Simulation summary

| formula | symmetry | system | theory | remark | result | lab value |
|---|---|---|---|---|---|---|
| V2F5 | C2/c, monoclinic | element: V | PBEsol+U+V (U and V by linear response) | - | band gap calculated with PBEsol+U+V 3.59 eV | - |
| MnTi2O4 | Cmcm, orthorhombic | - | r²SCAN+U | - | V/N 10.4 Å³/atom | - |
| NaNbS2 | P63/mmc | -1% uniaxial strain along [0001] | r²SCAN | - | computed lowest direct bandgap 1.605 eV | - |
| hcp iridium | - | -3% equibiaxial strain in (0001), other strain components zero | SevenNet-0 (machine-learned potential) | - | E(ε) − E(0) 63.02 meV per atom; half-trace of the in-plane stress tensor (compression negative) -25.58 GPa | - |
| L12 scandium trialuminide | Pm-3m, cubic | -1.5% isotropic strain within the (110) plane | revPBE | - | computed band gap 0.00 eV | - |
| Cu2RhAg | P3m1, trigonal | - | PET-OMat-S (machine-learned potential) | - | bulk modulus B 145 GPa | - |
| KBaSb2O6 | Fm-3m, cubic | - | r²SCAN | - | photon-energy span of the optically clear window above the lowest-lying plasmon mode 1.87 eV; photon-energy span of the hyperbolic band 0.00 eV; chroma 69; L* 34; a* (+ red, − green) 66; b* component in CIE L*a*b* color space 22 | - |
| ruthenia | P4_2/mnm, tetragonal | +3% isotropic strain within the (001) plane | PW91 | - | electronic density of states near the Fermi level (within about 0.2 eV) 0.729 states/eV per atom | - |
| LiZn4Po5(110) surface | I-4, tetragonal | - | r²SCAN+rVV10 | - | surface energy 0.40 J/m^2 | - |
| MnNiCuIn | F-43m, cubic | - | r²SCAN | - | calculated density 8.57 g/cm^3; energy above the convex hull of competing phases 55 meV per atom; cohesive energy 3.67 eV per atom; Fermi-level density of states 0.43 per eV per atom | - |
| Ba2MnNbO6 | I4/mmm, tetragonal | double counting: following, kelvin: 600 | PBEsol+DMFT at 600 K, paramagnetic | - | DMFT band gap in the paramagnetic phase 1.8 eV; largest long-time local moment (z component, paramagnetic DMFT) 3.9 μ_B; max. local √⟨m_z²⟩ (DMFT) 3.97 μ_B | - |
| Tm5CuHg2 | I4/mcm, tetragonal | - | r²SCAN | 4f moments left out | total magnetic moment per atom 0.18 Bohr magnetons per atom | - |
| TlNp2S6 | Immm, orthorhombic | - | r²SCAN | - | largest local moment 3.31 μ_B; μ_0M_s 0.00 T; magnitude of the spin polarisation of the Fermi-level density of states 0.0 %; energy change from FM to the most stable non-FM ordering -91 meV per magnetic atom | - |
| β′-CuZn | - | - | r²SCAN | - | total magnetic moment per atom 0.00 Bohr magnetons per atom | - |
| Cu2Au2Sn5 | R3m, rhombohedral | - | r²SCAN+rVV10, for the best-conducting or the mean polarisation | - | lowest plasmon resonance energy (max-conductivity or avg. polarization) 13.82 eV | - |
| Ti4O5 | I4/m, tetragonal | - | r²SCAN | - | calculated density 5.00 g/cm^3; energy above the convex hull of competing phases 56 meV per atom; cohesive energy 6.61 eV per atom; Fermi-level density of states 0.39 per eV per atom | - |
| Ta2NbSi6 | C222 | (001) surface, 19.7 Å film | PBEsol | - | surface energy 2.65 J/m^2 | - |
| ordered K0.5Li1.5Se | P-3m1, trigonal | - | HSE06 | - | computed minimum vertical gap between the valence and conduction bands 3.95 eV | - |
| sodium monoxide | Fm-3m, cubic | carriers: electrons | full matrix elements in PBEsol, on HSE06's bands | - | μn computed using full matrix elements 100 cm²/(V s) | - |
| Cu2NiO4 | Imma, orthorhombic | double counting: following, kelvin: 600 | PBEsol+DMFT at 600 K | - | magnetic-ion character at the poorer band edge in DMFT, set to 0 if gapless or if a wide band determines the gap 0.0 % | - |
| chalcopyrite zinc tin antimonide | - | - | HSE06 | - | computed minimum vertical gap between the valence and conduction bands 0.58 eV | band gap = 0.4 eV (chalcopyrite) |
| Sr2Sn | Pnma | - | PBEsol | - | modulus of rigidity (Hill average) 14.71 GPa; VRH Young's modulus 36.99 GPa; Poisson's ratio from the Hill-averaged bulk and shear moduli 0.258; vL (polycrystal) 3.184 km s⁻¹; polycrystalline shear wave velocity 1.819 km s⁻¹; θD from elastic constants 181.3 K | - |
| Hg3P2Cl2 | C2/m | - | r²SCAN+rVV10 | - | total magnetic moment per atom 0.00 Bohr magnetons per atom | - |
| LaSnSbP | P4/nmm, tetragonal | - | PBE | - | calculated density 5.65 g/cm^3; energy above the convex hull of competing phases 90 meV per atom; cohesive energy 4.10 eV per atom; Fermi-level density of states 0.26 per eV per atom | - |
| RbCuO | Cmcm, orthorhombic | - | HSE06 | - | computed minimum vertical gap between the valence and conduction bands 2.30 eV | - |
| NiFeCrO4 | Imma | - | r²SCAN | - | largest local moment 3.57 μ_B; μ_0M_s 0.00 T; energy change from FM to the most stable non-FM ordering -206 meV per magnetic atom | NiFeCrO4 (Fd-3m): saturation moment per atom = 0.11 μB (per formula unit, saturation at 0 K, magnetization) |
| CdI2-type zirconium(IV) telluride | - | - | r²SCAN+rVV10 | - | E_exf 21.0 meV/Å^2; exfoliation energy per unit area without the van der Waals term 5.5 meV/Å^2 | - |
| CsCl-type SrCd | - | +3.38% [001]/[110] shear strain | PBEsol | - | electronic density of states near the Fermi level (within about 0.2 eV) 0.682 states/eV per atom; average vF 5.741 10⁵ m/s; E(ε) − E(0) 2.437 meV per atom; shear stress component 0.752 GPa | - |
| TaNbSn | Fdd2, orthorhombic | - | r²SCAN | - | calculated density 11.36 g/cm^3; energy above the convex hull of competing phases 42 meV per atom; cohesive energy 5.94 eV per atom; Fermi-level density of states 0.62 per eV per atom | - |
| Ba2ZnH6 | Fm-3m, cubic | - | LDA | - | V/N 12.7 Å³/atom | - |
| Li2TiN2 | P-3m1 | - | r²SCAN | - | total magnetic moment per atom 0.00 Bohr magnetons per atom | - |
| NbOCl2 | C2 | - | r²SCAN | - | ε∞ 4.72 | - |